Calculated properties

At the r2SCAN level, rhombohedral TbMo6S8 (R-3) shows a unit cell volume (hexagonal axes) of 819.0 Å³, a number of formula units Z of 3 and a volume per atom of 18.20 Å³.
At the r2SCAN+SOC level, Sn2MoWO10 (Pm) shows a conventional cell volume (14 atoms) of 222.0 Å³.
At the PBEsol level, A15 Nb3Au shows a conventional cell volume of 138.5 Å³, a number of atoms in the cell of 8 and a volume per atom of 17.31 Å³.
According to PET-OMat-S (machine-learned potential), TiCoNi3Si10 (R3m) has a unit-cell volume (hexagonal axes) of 623.4 Å³ and a number of formula units Z of 3.
According to r2SCAN, tetragonal Li7O3 (P4/nmm) has a conventional cell volume of 732.0 Å³ and a number of formula units Z of 8.
At the PET-MAD-S 1.6 (machine-learned potential) level, Sc2Ti2Ir3 (R-3m) shows a unit cell volume (hexagonal axes) of 367.8 Å³ and a number of formula units Z of 3.
At the PBEsol level, SnGe (P63mc) shows a volume of the conventional unit cell of 113.8 Å³ and a number of atoms in the cell of 4.
At the PBEsol level, tetragonal Li3BN2 (P42/mnm) shows a cell volume V of 110.4 Å³ and a number of atoms in the cell of 12.
At the HSE06 level, Ca2PbO3 (P-3m1) shows a cell volume V (6 atoms) of 90.84 Å³.
At the PET-OMAD-S+D3(BJ) (machine-learned potential) level, hexagonal LiBa2AgP2 (P-6m2) shows a cell volume V of 142.2 Å³ and a number of atoms in the cell of 6.
At the SCAN level, tetragonal AlGaP2 (P-4m2) shows a cell volume V (4 atoms) of 81.96 Å³.
At the r2SCAN level, Ba2LaCu3O7 (Pmmm) shows a unit cell volume (Z = 1) of 179.1 Å³.
At the revTPSS level, orthorhombic La2Pt3Si (Pmm2) shows a unit-cell volume (6 atoms) of 130.7 Å³.
According to r2SCAN, NaCl-type ZnPo has a unit cell volume of 206.5 Å³ and a number of formula units Z of 4.
According to r2SCAN, tetragonal BeAlF5 (P4/n) has a volume of the conventional unit cell (Z = 2) of 137.9 Å³ and a volume per atom of 9.850 Å³.
According to EAM (force field), orthorhombic CoPd3Ni2 (Amm2) has a cell volume V of 158.8 Å³ and a number of atoms in the cell of 12.
According to r2SCAN+rVV10, trigonal Nb5B8S2 (P-3m1) has a conventional cell volume (15 atoms) of 166.2 Å³ and a volume per atom of 11.08 Å³.
According to PBEsol, MnAl2Te4 (I-42m) has a volume of the conventional unit cell of 423.6 Å³, a number of atoms in the cell of 14 and a volume per atom of 30.26 Å³.
According to PBEsol, Cu2Ge3O8 (C2/m) (remark: not the ground state) has a volume of the unit cell (26 atoms) of 269.4 Å³ and a volume per atom of 10.36 Å³.
According to MACE-MPA-0 (machine-learned potential), triclinic CaGe2O5 (remark: doubtful) has a volume of the unit cell (Z = 2) of 190.3 Å³ and a volume per atom of 11.89 Å³.
According to r2SCAN, tetragonal Hf2Zr3Ir3N (P4/mmm) has a volume of the conventional unit cell of 152.7 Å³ and a number of atoms in the cell of 9.
At the r2SCAN level, trigonal Al3As2Sb (P3m1) shows a cell volume V of 150.0 Å³ and a number of atoms in the cell of 6.
According to r2SCAN+rVV10, triclinic NbVS6 (P-1) has a unit cell volume (Z = 2) of 294.4 Å³.
At the r2SCAN level, trigonal CsRbZrF6 (P3m1) shows a unit-cell volume of 166.9 Å³, a number of atoms in the cell of 9 and a volume per atom of 18.54 Å³.
According to r2SCAN, orthorhombic CaLaNi2Pt6B2 (Cmmm) has a volume of the unit cell of 377.3 Å³ and a number of atoms in the cell of 24.
At the PET-OMAD-S (machine-learned potential) level, B33 ZrNi (Cmcm) shows a volume of the conventional unit cell of 129.1 Å³, a number of formula units Z of 4 and a volume per atom of 16.14 Å³.
At the PBEsol level, Ta7Ni (I4/mmm) shows a unit cell volume (16 atoms) of 268.6 Å³.
According to PBEsol, monoclinic Rb2TlBaLa4Ta5O21 (C2/m) has a cell volume of 2266 Å³, a number of atoms in the cell of 136 and a volume per atom of 16.66 Å³.
According to PET-OMat-S+D3(BJ) (machine-learned potential), trigonal ZrSSe (P3m1) has a volume of the unit cell (Z = 1) of 69.47 Å³.
According to HSE06, Zr2CuP2 (P63/mmc) has a volume of the unit cell (10 atoms) of 163.3 Å³.
According to r2SCAN+D3(BJ), orthorhombic GeSe2 (Ibam) has a conventional cell volume (Z = 4) of 349.2 Å³ and a volume per atom of 29.10 Å³.
According to HSE06, triclinic SrCuS2O6 (P-1) has a unit-cell volume (Z = 4) of 568.0 Å³ and a volume per atom of 14.20 Å³.